{"compound": "tetragonal Sn4Se3Te", "space_group": "P4mm", "method": "rev-vdW-DF2", "cell volume V [Å³]": 230.4, "number of formula units Z": 1, "volume per atom [Å³]": 28.80}